Calculations on In3P2As [P3m1] with PET-OMAD-S (machine-learned potential) yield a cell volume of 158.0 Å³ and a number of atoms in the cell of 6.
Calculations on CsKScBiTe4 [P2/m] with DFT (PBEsol) yield a unit cell volume of 284.6 Å³ and a number of atoms in the cell of 8.
Calculations on zinc blende SiGe with AM05 yield a volume of the unit cell of 174.0 Å³ and a number of formula units Z of 4.
Calculations on InBi [R-3m] with DFT (PBEsol) yield a unit cell volume (hexagonal axes, 6 atoms) of 170.5 Å³.
Calculations on La4O [Pm-3m] with DFT (r2SCAN) yield a volume of the unit cell (Z = 1) of 140.5 Å³ and a volume per atom of 28.10 Å³.
With SevenNet-l3i5 (machine-learned potential), we obtain for Mg3Zn3Se2Te4 [Cm] a volume of the unit cell (24 atoms) of 712.9 Å³ and a volume per atom of 29.71 Å³.
Calculations on BiAlO3 [P4mm] with DFT (PBEsol) yield a cell volume V (Z = 1) of 58.38 Å³ and a volume per atom of 11.68 Å³.
Calculations on BaSi2 (barium silicide) [I41/amd] with DFT (PBE) yield a conventional cell volume of 308.9 Å³ and a number of atoms in the cell of 12.
Calculations on BiSnCuAu [P3m1] with DFT (PBEsol) yield a volume of the unit cell (Z = 1) of 87.11 Å³.
With DFT (PBEsol), we obtain for MnPb4S2Te3 [C2/m] a unit cell volume (Z = 2) of 565.4 Å³.
With DFT (PBE), we obtain for ordered In0.5Al0.5P [P3m1] a unit cell volume (4 atoms) of 93.96 Å³.
With r2SCAN+rVV10, we obtain for Ta2SiO7 [P2] a conventional cell volume (Z = 8) of 1023 Å³.
With r2SCAN+U, we obtain for CuCeLaO4 [P3m1] a volume of the conventional unit cell of 113.4 Å³, a number of atoms in the cell of 7 and a volume per atom of 16.20 Å³.
With r2SCAN+rVV10, we obtain for Ga5AgSe8 [P1] a unit cell volume (Z = 1) of 342.0 Å³.
Calculations on CdNi2Co [P4/mmm] with DFT (PBEsol) yield a volume of the conventional unit cell of 49.99 Å³ and a number of formula units Z of 1.
With DFT (PBEsol), we obtain for In2ZnLaMg [I-4m2] a unit cell volume of 239.9 Å³, a number of atoms in the cell of 10 and a volume per atom of 23.99 Å³.
Calculations on Cd2Mg2Ba4SbAs3F4 [Cmm2] with DFT (r2SCAN) yield a unit cell volume (32 atoms) of 769.0 Å³.
With TM, we obtain for HfCo2Si2 [I4/mmm] a unit-cell volume (Z = 2) of 129.5 Å³.
Calculations on Ba4Ge3S9Cl2 [P63] with r2SCAN+rVV10 yield a unit cell volume of 1000 Å³ and a number of formula units Z of 2.
Calculations on MoIr5RhGa [Pmmm] with PET-MAD-S 1.6 (machine-learned potential) yield a unit cell volume (8 atoms) of 114.0 Å³.
Calculations on TiZrHf2O8 [C222] with DFT (r2SCAN) yield a cell volume of 320.8 Å³ and a number of formula units Z of 2.
With DFT (PBE), we obtain for WHfSi [F-43m] a cell volume (Z = 4) of 238.8 Å³.
With DFT-LDA, we obtain for Zr3GeO8 [Pmm2] a volume of the conventional unit cell of 128.0 Å³ and a number of formula units Z of 1.
Calculations on Mg2NaCsP2 [P4mm] with DFT (r2SCAN) yield a unit-cell volume of 163.6 Å³, a number of atoms in the cell of 6 and a volume per atom of 27.27 Å³.